cubic potassium hexachlorotellurate(IV), gap: HSE06, wavelength: 589, thickness: 500 by r²SCAN+rVV10 with independent particles and HSE06's gap, at 589 nm => n(589 nm) 2.11, birefringence Δn at 589 nm 0.000
Ba2AgPS in P63/mmc, gap: HSE06, wavelength: 589, thickness: 500 by r²SCAN with independent particles and HSE06's gap, at 589 nm => n(589 nm) 3.13, birefringence Δn at 589 nm 0.503